r2SCAN predicts that BaIrO5 (barium iridium oxide) (P-1) has a C11 of 88.5 GPa, a C12 of 50.6 GPa, a C13 of 44.2 GPa, a C22 of 84.4 GPa, a C23 of 47.2 GPa and a C33 of 123 GPa. r2SCAN gives RhPtIn4 intermetallic (P4/mmm) a C11 of 147 GPa, a C12 of 87.4 GPa, a C13 of 87.7 GPa, a C33 of 145 GPa, a C44 of 33.5 GPa and a C66 of 30.9 GPa. r²SCAN+rVV10 gives C4H16N2O8S2Zn (C2/m) a C44 of 9.2 GPa, a C55 of 9.1 GPa, a C66 of 3.3 GPa, a C15 of 8.8 GPa, a C25 of -0.7 GPa and a C35 of -1.1 GPa. r²SCAN+rVV10 predicts that Sn2CaGeTe4 (P2/m) has a C11 of 83.3 GPa, a C12 of 20.0 GPa, a C13 of 36.3 GPa, a C22 of 84.7 GPa, a C23 of 34.6 GPa and a C33 of 71.3 GPa.